Calculations on ordered In0.5Ga0.5As in P-42c, no. 112 with r2SCAN+rVV10 yield a unit-cell volume of 402.9 Å³ and a number of atoms in the cell of 16.